DFT results

We ran HSE06 with spin–orbit coupling on Bi2Cu2O2TeSe (space group P4mm) and found that its ni at 300 K is 1.6e+17 cm⁻³, its ni at 600 K is 5.6e+18 cm⁻³ and its ni at 900 K is 2.4e+19 cm⁻³.
When TaMoN (space group P4/nmm) is calculated with r²SCAN with spin–orbit coupling (remark: The undoped crystal's own electrons and holes change the coefficient by 10 μV/K or more up to 10²¹ per cm³ at 300 K, up to 10²¹ at 600 K and up to 10²¹ at 900 K, and the second set's often at heavier doping and lower temperature too. Those values hang on the overlap, and on giving electrons and holes the same relaxation time. r2SCAN can close a real gap. HSE06 gives these bands no gap), the ni at 300 K is 5.4e+21 cm⁻³, the ni at 600 K is 5.5e+21 cm⁻³ and the ni at 900 K is 5.5e+21 cm⁻³.
We ran r²SCAN with spin–orbit coupling on K₃Cu₃P₂ (space group R3̄m) (remark: The undoped crystal's own electrons and holes change the coefficient by 10 μV/K or more up to 10¹⁸ per cm³ at 900 K, and the second set's often at heavier doping and lower temperature too. Those values hang on the gap, and on giving electrons and holes the same relaxation time. r2SCAN usually makes a gap too narrow. HSE06 gives these bands a gap of 2.08 eV) and found that its ni at 900 K is 4e+16 cm⁻³.
We ran HSE06 with spin–orbit coupling on Cu₂CdSnTe₃Se (space group Cm) and found that its ni at 300 K is 2.9e+14 cm⁻³, its ni at 600 K is 1.3e+17 cm⁻³ and its ni at 900 K is 1.5e+18 cm⁻³.